Ge3MoF9 in Cc, #9 / r2SCAN+U / calculated gap slope with log volume: 0.67 eV / calculated least direct gap slope with log volume: 0.75 eV / log moment slope with log volume: 0.01